compound; symmetry; case; functional; result
tetragonal AlInAs₂(100) [zincblende (110)] on a cubic GeTe(100) substrate, coincidence cell 4; -; -; r²SCAN+rVV10; "work of separation 0.489 J/m²; shortest distance across 2.55 Å; interface dipole 0.343 eV"
MgV2Cl6; C2/m; -; HSE06 hybrid DFT; calculated least direct gap 4.36 eV
monoclinic MnVNbH; C2/m; double counting: fixed, bands: pbesol, kelvin: 600; PBEsol+DMFT at 600 K with a fixed double counting, paramagnetic; "paramagnet's gap by DMFT 0.0 eV; mass enhancement by DMFT 1.68; electronic heat capacity coefficient γ by DMFT, per formula unit 22.3 mJ/(mol K²); paramagnet's largest lasting local moment along one axis by DMFT 0.99 μB; largest instantaneous local moment along one axis by DMFT 2.27 μB"
wolframite-type TaScO₄; P2/c; -; HSE06 hybrid DFT; "calculated widest gap near the Fermi level 5.793 eV; calculated gap between filled and empty levels 5.793 eV"
orthorhombic ZnY₂S₄; Pnma; T/K = 300; r2SCAN meta-GGA; "lattice thermal conductivity 4.5 W/(m K); isotopically pure lattice thermal conductivity 4.5 W/(m K); lattice thermal conductivity in 100 nm grains 2.4 W/(m K); lattice thermal diffusivity 2.8 mm²/s; isochoric heat capacity 1.58 MJ/(m³ K); heat capacity weighted anharmonic linewidth percent of frequency 1.9"
cubic NiIrScMg; F-43m; -; r2SCAN meta-GGA; volume 15.2 Å³/atom
tetragonal MnV₂B₂; P4/mbm; -; r2SCAN meta-GGA; bulk modulus 297 GPa
monoclinic BaTe₃O₈; C2/c; -; r2SCAN meta-GGA; "electronic permittivity 3.93; ionic permittivity 11.2; refractive index 1.98; birefringence 0.239; reflectance below the gap 0.109; electronic polarisability 22.5 Å³ per formula unit"
monoclinic SnCu₂Ba₂; C2/c; -; r2SCAN meta-GGA; "plasmonic quality −ε1/ε2 at 633 nm 0.18; sunlight absorbed by an opaque piece 46 %; daylight through a 10 nm film 33 %; width of hyperbolic range 0.00 eV; mean interband ε2 from 800 to 2500 nm 35"
orthorhombic LaBaSbO₅; P2₁2₁2₁; -; r2SCAN meta-GGA; calculated least direct gap 3.73 eV
triclinic MoSrO₃; P-1; -; r²SCAN+U and HSE06; highest polar longitudinal frequency 716 cm-1
tetragonal Ag₅LaF₈; I-4m2; -; r²SCAN+SOC; "valence spin splitting 10 meV; conduction spin splitting 0.00 meV"
tetragonal ordered In₀.₅Al₀.₅Sb; I-42d; negative charge carriers (e⁻); HSE06+SOC; "Seebeck coefficient at 300 K (doping 1e+18 per cm³) -240 μV/K; Seebeck coefficient at 300 K (doping 1e+19 per cm³) -180 μV/K; Seebeck coefficient at 300 K (doping 1e+20 per cm³) -86 μV/K; Seebeck coefficient at 300 K (doping 1e+21 per cm³) -38 μV/K"
triclinic AlAg₂BaF₈; P-1; -; r2SCAN meta-GGA; bulk modulus 49 GPa
RbFe(SO4)2; P-3; -; r²SCAN+U and HSE06; "strongest infrared line 1030 cm-1; strongest infrared line's intensity 5768 km/mol; total infrared intensity 9979 km/mol; highest polar longitudinal frequency 1275 cm-1"
VMnRuAl; F-43m; -; r2SCAN meta-GGA; "site moments (V) -1.07 μB; site moments (Mn) 2.11 μB; site moments (Ru) 0.16 μB"